{"formula": "TaAu8", "sg": "I4/mmm", "xc": "r2SCAN meta-GGA", "formation energy from the elements [eV/atom]": 0.0}
{"formula": "NbRhIr2", "sg": "P4/mmm", "xc": "HSE06 hybrid DFT", "formation energy from the elements [eV/atom]": -0.8}
{"formula": "C12H12N4S2", "sg": "P21/c", "xc": "r²SCAN+rVV10", "formation energy from the elements [eV/atom]": 0.0}
{"formula": "AgTi4S8", "sg": "C2/m", "xc": "r2SCAN meta-GGA", "formation energy from the elements [eV/atom]": -1.4}
{"formula": "K2RaBr6", "sg": "P-1", "xc": "r²SCAN+rVV10", "formation energy from the elements [eV/atom]": -1.7}
{"formula": "Bi25O35(AsO4)", "sg": "P1", "xc": "r2SCAN meta-GGA", "formation energy from the elements [eV/atom]": -1.3}
{"formula": "Sc2Si2N4Se", "sg": "Amm2", "xc": "r²SCAN+rVV10", "formation energy from the elements [eV/atom]": -1.6}
{"formula": "KZnInBr4", "sg": "P21/m", "xc": "r²SCAN+rVV10", "formation energy from the elements [eV/atom]": -1.2}
{"formula": "LaTe3", "sg": "Cmcm", "xc": "r2SCAN meta-GGA", "formation energy from the elements [eV/atom]": -1.2}
{"formula": "IrMoO5", "sg": "P-1", "xc": "r²SCAN+rVV10", "formation energy from the elements [eV/atom]": -1.6}
{"formula": "Ti2TaW3", "sg": "Cmmm", "xc": "PET-OMAD-S (machine-learned potential)", "formation energy from the elements [eV/atom]": 0.0}
{"formula": "Sc3TiRh4", "sg": "P4/mmm", "xc": "r2SCAN meta-GGA", "formation energy from the elements [eV/atom]": -1.0}
{"formula": "Fe11Si5", "sg": "Pm-3m", "xc": "r2SCAN meta-GGA", "formation energy from the elements [eV/atom]": -0.2}
{"formula": "PbTe2", "sg": "I4/mcm", "xc": "r²SCAN+rVV10", "formation energy from the elements [eV/atom]": -0.3}
{"formula": "K3BiPu2O9", "sg": "C2", "xc": "r²SCAN+U", "formation energy from the elements [eV/atom]": -2.3}
{"formula": "Ta2W3Sn", "sg": "Cmmm", "xc": "SG4", "formation energy from the elements [eV/atom]": 0.1}
{"formula": "CuGa4", "sg": "Cmcm", "xc": "r2SCAN meta-GGA", "formation energy from the elements [eV/atom]": 0.0}
{"formula": "LaPtGe2Sn", "sg": "I4mm", "xc": "SevenNet-l3i5 (machine-learned potential)", "formation energy from the elements [eV/atom]": -0.7}
{"formula": "ScZr2Co3", "sg": "P-3m1", "xc": "r2SCAN meta-GGA", "formation energy from the elements [eV/atom]": -0.3}
{"formula": "NaY(SeO3)2", "sg": "Pna21", "xc": "r2SCAN meta-GGA", "formation energy from the elements [eV/atom]": -1.9}
{"formula": "TiVGe2Si2", "sg": "F222", "xc": "r2SCAN meta-GGA", "formation energy from the elements [eV/atom]": -0.3}
{"formula": "Sr2AlIrS5", "sg": "Cmcm", "xc": "r2SCAN meta-GGA", "formation energy from the elements [eV/atom]": -1.4}
{"formula": "GeZrO3", "sg": "Pm-3m", "xc": "MACE-MPA-0 (machine-learned potential)", "formation energy from the elements [eV/atom]": -2.1}
{"formula": "Be6TeS5", "sg": "P3m1", "xc": "r2SCAN meta-GGA", "formation energy from the elements [eV/atom]": -1.0}
{"formula": "La3PI3", "sg": "I4132", "xc": "r²SCAN+rVV10", "formation energy from the elements [eV/atom]": -1.7}
{"formula": "HfZr2Rh5", "sg": "Pbam", "xc": "r2SCAN meta-GGA", "formation energy from the elements [eV/atom]": -0.9}
{"formula": "CsYIn2Br3Cl3", "sg": "P1", "xc": "MS1", "formation energy from the elements [eV/atom]": -1.6}
{"formula": "SrSn4Se5", "sg": "Immm", "xc": "r²SCAN+rVV10", "formation energy from the elements [eV/atom]": -0.8}
{"formula": "CsNaV2Cl8", "sg": "R-3", "xc": "r²SCAN+U+rVV10", "formation energy from the elements [eV/atom]": -1.7}
{"formula": "double perovskite Sr2AlTaO6", "sg": "Fm-3m", "xc": "HSE06 hybrid DFT", "formation energy from the elements [eV/atom]": -3.2}
{"formula": "NaGaTe2", "sg": "I4/mcm", "xc": "r²SCAN+rVV10", "formation energy from the elements [eV/atom]": -0.7}
{"formula": "Ta5VPdAu", "sg": "Pmm2", "case": "1 + 1 superlattice", "xc": "DFT (PBEsol)", "formation energy from the elements [eV/atom]": -0.1}